First-principles data

Calculations on CuBSe2 (101) (I-42d) on LaAlO3 (110) (Pm-3m) with r2SCAN+rVV10 with HSE06 band edges yield a VBO (CuBSe2 − LaAlO3) of 2.53 eV and a CBO (CuBSe2 − LaAlO3) of 0.00 eV. Calculations on YNi2Al10 (space group Cmcm, No. 63) with r2SCAN meta-GGA yield an Y 4d partial density of states at the Fermi level per eV per Y atom of 0.81, a Ni 3d partial density of states at the Fermi level per eV per Ni atom of 0.48 and an Al 3p partial density of states at the Fermi level per eV per Al atom of 0.24.